compound, symmetry, case, method, remark, result, measured
amorphous Ge27Te38Se35, -, -, r2SCAN+rVV10, a learned potential made the glass, density 4.88 g/cm³, -
MoTaO5, "C2/c, monoclinic", -, r2SCAN+U, -, calculated band gap 1.27 eV, -
chromic sulphate, "R-3, rhombohedral", -, PBE+D3, D3 may have made this false, formation energy -1.52 eV per atom, formation enthalpy = -2931 kJ/mol (298 K)
AlCdAgTe3, "Cm, monoclinic", Cd vacancy (VCd), r2SCAN+rVV10 with HSE06 band edges, further charges may be stable, zero phonon line (electron capture at charge -1) 0.90 eV; relaxation energy (electron capture at charge -1) 0.08 eV; emission peak if radiative (electron capture at charge -1) 0.82 eV; emission width at 300 K (electron capture at charge -1) 0.15 eV, -
PdLa2O5, "I4/m, tetragonal", -, r²SCAN, -, log moment slope with log volume 0.08; hydrostatic bulk modulus 125 GPa, -
silver indium pyrophosphate, "P2_1/c, monoclinic", -, r2SCAN shifted to the HSE06 gap, -, refractive index at 589 nm (nearly perpendicular to the bc plane) 1.69; refractive index at 589 nm (along b) 1.70; refractive index at 589 nm (at 3° from c) 1.70, -
Sn3CuPt4Ba2, "P-4m2, tetragonal", -, r²SCAN, -, absorption of a small sphere in water (400 to 700 nm) 26 μm²/μm³; absorption of a small sphere in water (700 to 1350 nm) 7.4 μm²/μm³, -
Mo2W4V, "P-1, triclinic", -, r²SCAN, -, mean Bader basin volume (V) 10.7 Å³; mean Bader basin volume (W) 16.7 Å³; mean Bader basin volume (Mo) 15.4 Å³, -
NaBaInSe3, Cmcm, -, r2SCAN+rVV10 shifted to the HSE06 gap, -, calculated onset above band gap 0.06 eV; onset of direct absorption at 10 per μm 3.57 eV; direct absorption at 589 nm 1.6 per μm; efficiency of an ideal solar cell 0.5 μm thick by direct absorption 20.7 %, -
alpha-Al2O3, R-3c, Zr on Al's site next to interstitial H, HSE, shallow levels aren't counted, highest stable charge 2 e; lowest stable charge -2 e, -
Dy2Co3Ga9, Cmcm, -, r²SCAN, -, resistivity times mean free path along worst axis 39.9 ×10⁻¹⁶ Ω m², -
SnGa2Ba, "Pnma, orthorhombic", -, r²SCAN, -, unscreened plasma energy of free electrons 2.32 eV; least unscreened plasma energy over polarisations 1.64 eV; lowest plasmon 11.31 eV; plasmonic quality −ε1/ε2 at 633 nm 0.06; sunlight absorbed by an opaque piece 41 %; daylight through a 10 nm film 22 %, -
NdIr2B2, Fddd, -, r²SCAN, -, bulk modulus 204 GPa, -
AlGaAu2O4, "Pmma, orthorhombic", -, GGA-PBEsol, -, elastic Debye temperature 381.5 K, -
Mo4Co3, P6/mmm, -, r²SCAN, -, magnetic moment 0.69 μB per atom, -
metaboric acid, "P2_1, monoclinic", (001) surface, r²SCAN, -, surface ionization energy 8.33 eV, -
SiGe, P63mc, -, GGA-PBEsol, -, lowest optical phonon at the zone centre (negative if imaginary) 49.79 cm⁻¹, -
cadmium diarsenide, "Pna2_1, orthorhombic", T = 300 K, r2SCAN+rVV10, -, median free path (heat carriers) 170 nm; median speed (heat carriers) 1.9 km/s; median lifetime (heat carriers) 77 ps, -
ZnPbMg2S4, "Pm, monoclinic", -, HSE, -, volume 23.9 Å³ per atom, -
BeLiN, "P2_1/c, monoclinic", "Be self-interstitial (Be_i), defect formation energy minimized over growth conditions", r2SCAN with HSE06 band edges, -, formation energy with Fermi level at valence band top (charge +2) -2.51 eV, -
Fe4Mn4CaSr7O24, "R3m, rhombohedral", -, r2SCAN+U, -, formation energy -2.37 eV per atom, -
TiTaO3, P21, -, r2SCAN+U, -, volume 11.7 Å³ per atom, -
SrMgInSn2, I-4m2, -, r²SCAN, "metallic, and in good metals electrons carry most of the heat", bulk over shear modulus 4.50; longitudinal sound speed 3.19 km/s; transverse sound speed 1.32 km/s; mean sound speed 1.49 km/s; Debye temperature 145 K; minimum lattice thermal conductivity 0.34 W/(m K), -
AuMnNa2Br6, "P1, triclinic", -, r2SCAN+U+rVV10, -, magnetisation 0.17 T, -